First-principles data

[r2SCAN meta-GGA] orthorhombic SrCr₂B₆ [Immm, #71]: density of states at the Fermi energy = 0.34 per eV per atom
[r2SCAN+rVV10] Rb4OCl [C2/c]: density of states at the Fermi energy = 0.25 per eV per atom
[r2SCAN meta-GGA] NiIrZnIn [F-43m]: density of states at the Fermi energy = 0.41 per eV per atom
[r2SCAN meta-GGA] trigonal Sc₂ZrCo₃ [P3̄m1, #164]: density of states at the Fermi energy = 0.38 per eV per atom
[r2SCAN meta-GGA] monoclinic CaPt₂SnSb [P2₁/m, #11]: density of states at the Fermi energy = 0.39 per eV per atom
[r2SCAN meta-GGA] tetragonal Ba₃ZrRuO₇ [I4mm, #107]: density of states at the Fermi energy = 0.14 per eV per atom
[r2SCAN meta-GGA] monoclinic Sc₂Ir₃Al₉ [C2/c, #15]: density of states at the Fermi energy = 0.33 per eV per atom
[r2SCAN meta-GGA] Sr8Cu2Au [C2/m]: density of states at the Fermi energy = 0.74 per eV per atom
[r2SCAN meta-GGA] Zr2MoSi2 [P4/mbm]: density of states at the Fermi energy = 0.31 per eV per atom
[r2SCAN meta-GGA] tetragonal MgTiIr₂ [P4/mmm, #123]: density of states at the Fermi energy = 0.15 per eV per atom
[r2SCAN meta-GGA] tetragonal Y₅Cu₂Sn [I4/mcm, #140]: density of states at the Fermi energy = 0.90 per eV per atom
[r2SCAN+U] orthorhombic CaBiNiO(PO₄)₂ [Pnma, #62]: density of states at the Fermi energy = 0.11 per eV per atom
[r2SCAN+rVV10] monoclinic Ba₆SbI₅ [C2/m, #12]: density of states at the Fermi energy = 0.53 per eV per atom
[r2SCAN meta-GGA] tetragonal La₂IrIn₈ [P4/mmm, #123]: density of states at the Fermi energy = 0.37 per eV per atom
[r2SCAN meta-GGA] orthorhombic Pr₃Zn₁₁ [Immm, #71]: density of states at the Fermi energy = 0.45 per eV per atom
[r2SCAN meta-GGA] tetragonal Ru₄RhAl₅ [P4/mmm, #123]: density of states at the Fermi energy = 0.64 per eV per atom
[r2SCAN meta-GGA] tetragonal SrNiAuGa₂ [P4/nmm, #129]: density of states at the Fermi energy = 0.46 per eV per atom
[r2SCAN meta-GGA] Sc4Ru3Sn [R-3m]: density of states at the Fermi energy = 0.44 per eV per atom
[r2SCAN meta-GGA] tetragonal HfTiCu [P4/mmm, #123]: density of states at the Fermi energy = 0.49 per eV per atom
[r2SCAN meta-GGA] monoclinic Ir₃Zn₂₂ [C2/m, #12]: density of states at the Fermi energy = 0.27 per eV per atom
[r2SCAN meta-GGA] hexagonal Y₃Ge₃Si₂ [P6̄2m, #189]: density of states at the Fermi energy = 0.48 per eV per atom
[r2SCAN meta-GGA] monoclinic Ti₄Pd₃Au₂ [C2/m, #12]: density of states at the Fermi energy = 0.64 per eV per atom
[r2SCAN meta-GGA] monoclinic ZnGa₆Al [C2/m, #12]: density of states at the Fermi energy = 0.33 per eV per atom
[r2SCAN meta-GGA] orthorhombic SrCuGe [Imm2, #44]: density of states at the Fermi energy = 0.31 per eV per atom
[r2SCAN meta-GGA] monoclinic Ag₅BiS₅ [C2/m, #12]: density of states at the Fermi energy = 0.37 per eV per atom
[r2SCAN meta-GGA] tetragonal Ba₂Ag₄Sn₃Sb [P4̄m2, #115]: density of states at the Fermi energy = 0.49 per eV per atom
[r2SCAN meta-GGA] monoclinic Sr₄Sn₅Ge₂ [P2/m, #10]: density of states at the Fermi energy = 0.43 per eV per atom
[r2SCAN meta-GGA] SrAu2Zn [Pnma]: density of states at the Fermi energy = 0.42 per eV per atom
[r2SCAN meta-GGA] hexagonal ordered RhZn₂Ge₀.₅Si₀.₅ [P6̄m2, #187]: density of states at the Fermi energy = 0.17 per eV per atom
[r2SCAN meta-GGA] orthorhombic MgZrInAl [Pmmm, #47]: density of states at the Fermi energy = 0.28 per eV per atom
[r2SCAN meta-GGA] trigonal LaMgPd₂Ga₂ [P3̄m1, #164]: density of states at the Fermi energy = 0.47 per eV per atom
[r2SCAN+rVV10] orthorhombic Ag₃SbTe₄ [Pmn2₁, #31]: density of states at the Fermi energy = 0.029 per eV per atom